At the r²SCAN+U level, RbTlCoO3 (P-1, #2) shows an energy above hull of 94 meV/atom, a density of 6.16 g/cm³ and a formation energy with spin-orbit coupling of -1.119 eV/atom.
At the r2SCAN level, Ba2CaO2Cl2 (I4/mmm, #139) shows an energy above hull of 29 meV/atom, a cohesive energy of 5.05 eV/atom and a density of 4.38 g/cm³.
At the r2SCAN level, LaCu2PuO2S2 (P4mm, #99) shows an energy above hull of 47 meV/atom, a cohesive energy of 5.47 eV/atom and a density of 7.68 g/cm³.
At the r²SCAN+rVV10 level, KNa4SnSb3 (P21/c, #14) shows an energy above hull of 3 meV/atom, a cohesive energy of 2.43 eV/atom, a density of 3.71 g/cm³ and a formation energy with spin-orbit coupling of -0.506 eV/atom.
According to r2SCAN, FrCr3S5 (C2/m, #12) has an energy above hull of 0.0 meV/atom, a density of 4.84 g/cm³ and a formation energy with spin-orbit coupling of -1.149 eV/atom.
At the r2SCAN level, MgZrO3 (R-3, #148) shows an energy above hull of 70 meV/atom, a cohesive energy of 6.55 eV/atom and a density of 4.68 g/cm³.
At the r2SCAN level, CsGaGeO4 (P63) shows an energy above hull of 16 meV/atom, a cohesive energy of 4.68 eV/atom and a density of 4.60 g/cm³.
At the r2SCAN level, Eu(TeO3)Cl (Pnma, #62) shows an energy above hull of 0.0 meV/atom, a cohesive energy of 4.41 eV/atom, a density of 4.93 g/cm³ and a formation energy with spin-orbit coupling of -2.036 eV/atom.